Formula, Symmetry, Method, Result
Cs4I3Cl, "Cmmm, #65", r2SCAN+rVV10 shifted to the HSE06 gap, n(0) 1.68; electronic dielectric constant 2.81; refractive index n (λ = 589 nm) 1.71; birefringence in the long-wavelength limit 0.003; optical anisotropy Δn (589 nm) 0.004; Vd 29
C18H14N4O2, "P-1, #2", r2SCAN+rVV10 shifted to the HSE06 gap, n(0) 1.86; electronic dielectric constant 3.46; refractive index n (λ = 589 nm) 1.93; birefringence in the long-wavelength limit 0.511; optical anisotropy Δn (589 nm) 0.597; Vd 16
RbOsCl2F6, "Pmmn, #59", r2SCAN+rVV10 shifted to the HSE06 gap, n(0) 1.58; electronic dielectric constant 2.48; refractive index n (λ = 589 nm) 1.60; birefringence in the long-wavelength limit 0.126; optical anisotropy Δn (589 nm) 0.135; Vd 40
Ca4PS2Br, P2/m, r2SCAN shifted to the HSE06 gap, n(0) 2.29; electronic dielectric constant 5.22; refractive index n (λ = 589 nm) 2.46; birefringence in the long-wavelength limit 0.052; optical anisotropy Δn (589 nm) 0.146; direct absorption onset at α = 1 μm⁻¹ 1.88 eV